BaCu$_2$O$_2$ (100)/SiSe$_2$ (100) stack; r²SCAN+rVV10; work of separation 0.31 J/m²; shortest distance across 2.30 Å; interface dipole -0.15 eV